Task: estimate the r2SCAN result for Ta2FeO6 (No. 136).
Answer: total spin moment 0.00 μB/formula unit

Q: What does PBEsol give for TaScC (No. 164)?
A: The net moment per formula unit is 0.00 μB.